Computed values

- Ba2Te3 in I41md, window: 120 400: r2SCAN frequency of the highest optical mode at q = 0 neglecting LO–TO splitting 168 cm⁻¹